Calculations on tetragonal Ba2Pt2Pd2Sb3 (barium platinum palladium antimonide) (I-4m2, no. 119) with vdW-DF2 yield a conventional cell volume of 526.6 Å³, a number of formula units Z of 2 and a volume per atom of 29.25 Å³.
Calculations on trigonal Ba3Cr2PuO9 (barium chromium plutonium oxide) (P-3m1, no. 164) with r²SCAN+U yield a unit cell volume of 203.1 Å³ and a number of atoms in the cell of 15.
Calculations on orthorhombic Na2NiF4 (sodium nickel fluoride) (Pbam, no. 55) with r2SCAN yield a unit-cell volume of 163.9 Å³ and a number of formula units Z of 2.
With r2SCAN, we obtain for trigonal AlSbSiO6 (P3, no. 143) a unit-cell volume of 625.3 Å³ and a number of formula units Z of 6.
With PET-MAD-S 1.6 (machine-learned potential), we obtain for SnGe2SiO8 (Immm) a unit cell volume of 231.6 Å³ and a number of atoms in the cell of 24.
Calculations on tetragonal Au2In2BiSb (gold indium bismuth antimonide) (P-4m2, no. 115) with SCAN+rVV10 yield a unit cell volume of 148.6 Å³ and a number of atoms in the cell of 6.
Calculations on CsVAt3 (P63/mmc) with r²SCAN+rVV10 yield a unit cell volume of 411.1 Å³ and a number of formula units Z of 2.
With r2SCAN, we obtain for ZrRuCoAl (Imm2) a volume of the unit cell (Z = 2) of 116.2 Å³.
With r2SCAN, we obtain for cubic CaIr intermetallic (Pm-3m, no. 221) a volume of the unit cell of 38.78 Å³ and a number of atoms in the cell of 2.
Calculations on trigonal Al2TeSe (P3m1, no. 156) with vdW-DF yield a unit cell volume of 250.1 Å³, a number of formula units Z of 2 and a volume per atom of 31.26 Å³.
Calculations on rhombohedral Ga3Al2P4Sb (R3m, no. 160) with PBEsol yield a unit-cell volume (hexagonal axes) of 653.1 Å³, a number of atoms in the cell of 30 and a volume per atom of 21.77 Å³.
Calculations on monoclinic Li4GaSbO6 (C2, no. 5) with r2SCAN yield a unit cell volume (24 atoms) of 219.6 Å³.
With PBE, we obtain for monoclinic Ti2CN (Cm, no. 8) a unit cell volume (24 atoms) of 236.4 Å³.
Calculations on monoclinic In2Ga4TeS3Se2 (Cm, no. 8) with PET-OMAD-S+D3(BJ) (machine-learned potential) yield a volume of the conventional unit cell (24 atoms) of 567.0 Å³ and a volume per atom of 23.63 Å³.
Calculations on CrPb3SeTe3 (R3m) with SevenNet-l3i5 (machine-learned potential) yield a conventional cell volume (hexagonal axes, 24 atoms) of 739.5 Å³ and a volume per atom of 30.81 Å³.
Calculations on AlB2-type TiB2 (P6/mmm) with PBE yield a volume of the unit cell (Z = 1) of 25.68 Å³.
Calculations on orthorhombic CuBiSF2 (Cmcm, no. 63) with SevenNet-0 (machine-learned potential) yield a unit-cell volume (Z = 4) of 380.2 Å³.
Calculations on rhombohedral Ba2La2NiW2O12 (R-3m, no. 166) with r²SCAN+U yield a cell volume V (hexagonal axes) of 758.7 Å³ and a number of formula units Z of 3.
With MACE-MPA-0 (machine-learned potential), we obtain for rhombohedral GaScIn2O6 (gallium scandium indium oxide) (R3, no. 146) a unit cell volume (hexagonal axes, Z = 3) of 362.4 Å³.
Calculations on monoclinic Al5Ga3N8 (aluminum gallium nitride) (Cm, no. 8) with PBE yield a unit cell volume (32 atoms) of 353.6 Å³.
Calculations on Sr3CaS2Cl4 (Pm) with PET-OMat-S+D3(BJ) (machine-learned potential) yield a unit cell volume of 282.6 Å³ and a number of atoms in the cell of 10.
With SCAN+rVV10, we obtain for tetragonal CCl4 (carbon tet) (I-42m, no. 121) a volume of the unit cell (Z = 2) of 243.2 Å³.
With r2SCAN, we obtain for FePd4Ni4 (C2/m) a cell volume of 231.0 Å³ and a number of formula units Z of 2.
Calculations on tetragonal AlTaO4 (aluminum orthotantalate) (P-4m2, no. 115) with SevenNet-0 (machine-learned potential) yield a conventional cell volume (Z = 1) of 59.83 Å³.